According to DFT (PBEsol), GaBP$_{2}$ in #160 (remark: without LO-TO splitting) has a top zone-centre optical mode of 722 1/cm. At the DFT (PBE) level, AlB2-type ScB$_{2}$ (at a pressure of 6 GPa) (remark: without LO-TO splitting) shows a top zone-centre optical mode of 782 1/cm. According to r²SCAN+D4, Ta$_{2}$O$_{4}$(TeO$_{3}$) in #5 (remark: without LO-TO splitting) has a top zone-centre optical mode of 955 1/cm. At the DFT (PBEsol) level, NbTiMo in I4mm (remark: without LO-TO splitting) shows a top zone-centre optical mode of 237 1/cm.